Crystal; Symmetry; Case; Theory; Result
AlCrV2O6; R3; -; r2SCAN+U; "C11 380 GPa; C12 178 GPa; C13 156 GPa; C33 358 GPa; C44 88.2 GPa; C14 -0.8 GPa"
Li2AlO(BO3); P2_1/c; 600 K; r2SCAN meta-GGA; "κ_lat (a axis) 3.1 W m⁻¹ K⁻¹; lattice thermal conductivity along [010] 4.7 W m⁻¹ K⁻¹; κ_lat (c axis) 3.6 W m⁻¹ K⁻¹"
D019 WIr3(10-11) surface; -; slab thickness = 16.1 Å; DFT (PBEsol); surface energy 3.68 J m-2
CrNi6Cu; P4/mmm; -; r2SCAN meta-GGA; "⟨V_Bader⟩(Cr) 9.6 Å^3; ⟨V_Bader⟩(Ni) 11.1 Å^3; ⟨V_Bader⟩(Cu) 10.6 Å^3"